Calculated properties

According to linear response in r2SCAN, CaYHg₂ (space group Fm3̄m) has an electron-phonon coupling constant λ (r2SCAN) of 0.42.
According to PBE+D3(BJ), ordered W₀.₅Mo₀.₅Se₁.₅Te₀.₅ (space group P3m1) (-2.25% [11̄00] uniaxial strain) has an energy difference ΔE with respect to the unstrained lattice of 6.021 meV/atom and a uniaxial stress (+ tensile, − compressive) of -4.114 GPa.
At the DFT (r2SCAN) level, LiMnAs (space group P4/nmm) shows an effective mass of electrons of 0.75 mₑ.
According to DFT (PBE), BaAl₂Ge₂ (space group I4/mmm) has a ρ of 4.70 g/cm3, an energy above the convex hull of competing phases of 7 meV/atom, an energy of cohesion of 3.65 eV atom⁻¹ and a N(EF) of 0.20 per eV per atom.
According to r2SCAN+rVV10, SrMg₅SbAs₃ (space group P3m1) has a DOS effective mass of electrons mde of 1.88 mₑ, an effective electron mass mn* in the direction of lowest mass of 0.30 mₑ, a maximum directional electron effective mass of 4.76 mₑ, an energy separation to the next conduction band at the CBM of 0.36 eV, a m*_DOS,h of 1.97 mₑ and an effective hole mass mh* along the direction of smallest mass of 0.64 mₑ.
According to GW (G0W0@PBE), CsCl-type rubidium bromide (space group Pm3̄m) has a theoretical direct band gap of 6.660 eV. Experimentally, RbBr (Fm-3m) has a band gap of 7.7 eV (single crystal).
According to r2SCAN+rVV10, Nb₂TeI₃ (space group C2/m) has a V/N of 30.3 Å3/atom.
At the PET-MAD-S 1.6 (machine-learned potential) level, HfNbSi (space group P3m1) (remark: without LO-TO splitting) shows a highest optical phonon frequency at Γ of 408 cm-1.